r2SCAN+U run on monoclinic NiMnV4O12 in C2 finished: hull distance = 1 meV atom⁻¹, density = 3.47 g/cm^3
r2SCAN+rVV10 run on Cs3HoSb2 in Ibam (remark: 4f levels left out) finished: hull distance = 19 meV atom⁻¹, density = 4.58 g/cm^3, DFT+SOC formation energy = -0.825 eV per atom
r2SCAN run on rhombohedral Ru2O3F3 in R-3 finished: hull distance = 23 meV atom⁻¹, energy of cohesion = 4.46 eV per atom, density = 5.10 g/cm^3
r2SCAN+U run on monoclinic RbKPuBr6 in Cc finished: hull distance = 11 meV atom⁻¹, density = 4.31 g/cm^3
r2SCAN+rVV10 run on tetragonal Pb(PF6)2 in P-4m2 finished: hull distance = 30 meV atom⁻¹, energy of cohesion = 4.18 eV per atom, density = 3.93 g/cm^3, DFT+SOC formation energy = -2.767 eV per atom
r2SCAN+rVV10 run on monoclinic C10H11N3O in Cc finished: hull distance = 244 meV atom⁻¹, energy of cohesion = 4.86 eV per atom, density = 1.35 g/cm^3
r2SCAN+U run on orthorhombic VP2O7 in Fdd2 finished: hull distance = 28 meV atom⁻¹, density = 2.91 g/cm^3
r2SCAN+rVV10 run on orthorhombic Cs2LiGaP2 in Ibam finished: hull distance = 0.0 meV atom⁻¹, energy of cohesion = 2.90 eV per atom, density = 4.19 g/cm^3
r2SCAN+rVV10 run on rhombohedral CaHgAl2Br8 in R-3 finished: hull distance = 45 meV atom⁻¹, energy of cohesion = 3.23 eV per atom, density = 4.08 g/cm^3, DFT+SOC formation energy = -1.356 eV per atom
r2SCAN run on monoclinic CsBC2F8 in P21/m finished: hull distance = 310 meV atom⁻¹, energy of cohesion = 4.58 eV per atom, density = 2.95 g/cm^3
r2SCAN run on trigonal Ca4Bi2O9 in P-3c1 finished: hull distance = 7 meV atom⁻¹, energy of cohesion = 4.82 eV per atom, density = 5.53 g/cm^3, DFT+SOC formation energy = -2.191 eV per atom
r2SCAN run on orthorhombic ScOF (scandium oxyfluoride) in Fddd finished: hull distance = 35 meV atom⁻¹, energy of cohesion = 6.62 eV per atom, density = 3.81 g/cm^3
r2SCAN+rVV10 run on monoclinic C2HCl5 in P21/c finished: hull distance = 42 meV atom⁻¹, energy of cohesion = 3.36 eV per atom, density = 2.09 g/cm^3
r2SCAN run on KNa2CuF8 in P-1 finished: hull distance = 46 meV atom⁻¹, energy of cohesion = 3.26 eV per atom, density = 3.19 g/cm^3
r2SCAN run on tetragonal CmTeF in P4/nmm finished: hull distance = 48 meV atom⁻¹, energy of cohesion = 5.03 eV per atom, density = 9.88 g/cm^3, net magnetic moment = 0.00 μB per formula unit, DFT+SOC formation energy = -2.683 eV per atom
r2SCAN run on cubic Ca4Sb6O19 in I23 finished: hull distance = 73 meV atom⁻¹, energy of cohesion = 4.78 eV per atom, density = 5.02 g/cm^3, DFT+SOC formation energy = -2.099 eV per atom